First-principles data

Calculations on CoTa6As2 in P-62m, no. 189 with r2SCAN yield an interband imaginary permittivity ε″ at 0.5 eV of 91, an interband imaginary permittivity ε″ at 0.75 eV of 59, an interband imaginary permittivity ε″ at 1 eV of 51, an interband imaginary permittivity ε″ at 1.25 eV of 29, an interband imaginary permittivity ε″ at 1.5 eV of 28 and an interband imaginary permittivity ε″ at 2 eV of 23.
With r2SCAN + spin-orbit coupling, we obtain for holes in the valence band of Y2O2CN2 in P63/mmc, no. 194 a Seebeck coefficient S at T = 300 K and doping concentration 1e+18 cm⁻³ of 732 uV/K, a Seebeck coefficient S at T = 300 K and doping concentration 1e+19 cm⁻³ of 534 uV/K, a Seebeck coefficient S at T = 300 K and doping concentration 1e+20 cm⁻³ of 336 uV/K and a Seebeck coefficient S at T = 300 K and doping concentration 1e+21 cm⁻³ of 144 uV/K.